Calculated properties

CHGNet 0.3.0 (machine-learned potential) gives VWO$_{5}$ (space group Pmn2$_{1}$) a volume of the conventional unit cell of 188.2 Å³, a number of formula units Z of 2 and a volume per atom of 13.44 Å³. DFT (PBE) gives CrPt$_{2}$Zn$_{2}$ (space group I4mm) a volume of the conventional unit cell of 145.5 Å³ and a number of formula units Z of 2. DFT (r2SCAN) predicts that FeCo4Ga3 (space group P4/mmm) has a volume of the conventional unit cell (Z = 1) of 93.12 Å³. rSCAN gives trigonal LiNbO$_{3}$ a volume of the conventional unit cell (hexagonal axes, 30 atoms) of 321.7 Å³ and a volume per atom of 10.72 Å³. DFT (PBEsol) gives Sr$_{2}$Au (space group I4/mmm) a volume of the conventional unit cell (6 atoms) of 205.4 Å³. DFT (r2SCAN) gives Ge$_{3}$SiC$_{4}$ (space group Pm) a volume of the conventional unit cell of 97.41 Å³ and a number of atoms in the cell of 8. DFT (r2SCAN) gives GaAlPSb (space group P2/m) a volume of the conventional unit cell of 200.3 Å³, a number of atoms in the cell of 8 and a volume per atom of 25.04 Å³. DFT (PBEsol) predicts that Pb$_{2}$ScNbO$_{6}$ (space group Amm2) has a volume of the conventional unit cell (Z = 2) of 274.1 Å³. DFT (r2SCAN) predicts that BaGe$_{2}$O$_{5}$ (space group Cmce) has a volume of the conventional unit cell of 786.6 Å³ and a number of formula units Z of 8. DFT (PBEsol) gives In$_{2}$Al$_{2}$NAs$_{3}$ (space group P3m1) a volume of the conventional unit cell (8 atoms) of 176.5 Å³. r²SCAN+rVV10 predicts that RbGeIBr$_{2}$ (space group Amm2) has a volume of the conventional unit cell of 361.9 Å³ and a number of atoms in the cell of 10. DFT (PBEsol) gives ScYN$_{2}$ (space group R$\bar{3}$m) a volume of the conventional unit cell (hexagonal axes) of 305.4 Å³, a number of atoms in the cell of 24 and a volume per atom of 12.73 Å³. DFT (PBEsol) gives TaNbO$_{5}$ (space group Cmmm) a volume of the conventional unit cell of 526.8 Å³, a number of formula units Z of 4 and a volume per atom of 18.81 Å³. DFT (r2SCAN) predicts that HfTiO$_{4}$ (space group P2$_{1}$/c) has a volume of the conventional unit cell (12 atoms) of 137.4 Å³. PET-OMat-S+D3(BJ) (machine-learned potential) predicts that cubic CdS (space group F$\bar{4}$3m) has a volume of the conventional unit cell (8 atoms) of 201.5 Å³. r²SCAN-L gives Sn$_{3}$SiGe$_{4}$ (space group R3m) a volume of the conventional unit cell (hexagonal axes, 24 atoms) of 649.4 Å³ and a volume per atom of 27.06 Å³. DFT (PBEsol) predicts that Na$_{2}$ZnGeSeS$_{3}$ (space group Cm) has a volume of the conventional unit cell (16 atoms) of 349.0 Å³. SCAN predicts that BaLaSn2SiP3S12 (space group P1) has a volume of the conventional unit cell (Z = 1) of 486.0 Å³ and a volume per atom of 24.30 Å³. DFT (PBEsol) gives Cd$_{4}$HgSe$_{5}$ (space group I$\bar{4}$m2) a volume of the conventional unit cell of 568.0 Å³ and a number of formula units Z of 2. hybrid DFT (HSE06) predicts that KInC$_{2}$O$_{6}$ (space group R$\bar{3}$) has a volume of the conventional unit cell (hexagonal axes, 30 atoms) of 400.7 Å³ and a volume per atom of 13.36 Å³. DFT (r2SCAN) gives KFeAlH$_{6}$ (space group Imma) a volume of the conventional unit cell (Z = 4) of 312.1 Å³ and a volume per atom of 8.670 Å³. DFT (r2SCAN) predicts that PtAgBi$_{2}$ (space group P$\bar{3}$m1) has a volume of the conventional unit cell (4 atoms) of 98.32 Å³. DFT (PBEsol) predicts that hexagonal NbSi$_{2}$ has a volume of the conventional unit cell of 129.6 Å³, a number of atoms in the cell of 9 and a volume per atom of 14.40 Å³. DFT (r2SCAN) gives YTaRh$_{2}$ (space group P4/mmm) a volume of the conventional unit cell of 72.68 Å³ and a number of formula units Z of 1. r²SCAN+SOC gives Hf$_{10}$ZnCd (space group I4/mmm) a volume of the conventional unit cell of 515.5 Å³ and a number of formula units Z of 2. r²SCAN+U gives KAg23Ni7InF48 (space group P-1) a volume of the conventional unit cell (80 atoms) of 1088 Å³. DFT (r2SCAN) predicts that NaInSi$_{2}$O$_{6}$ (space group C2/c) has a volume of the conventional unit cell of 466.0 Å³ and a number of formula units Z of 4. DFT (PBEsol) gives SrAgZn$_{2}$Ga (space group Imm2) a volume of the conventional unit cell (Z = 2) of 204.4 Å³. DFT (r2SCAN) gives Y$_{2}$AgSi$_{3}$ (space group P6/mmm) a volume of the conventional unit cell (Z = 2) of 238.9 Å³ and a volume per atom of 19.91 Å³. DFT (r2SCAN) predicts that CaFe$_{4}$B$_{4}$ (space group P4$_{2}$/n) has a volume of the conventional unit cell (18 atoms) of 190.4 Å³. vdW-DF-cx gives Pd$_{4}$Ni (space group I4/mmm) a volume of the conventional unit cell of 138.7 Å³ and a number of atoms in the cell of 10. revTPSS gives AgPdAl$_{2}$ (space group Fm$\bar{3}$m) a volume of the conventional unit cell of 238.4 Å³ and a number of formula units Z of 4.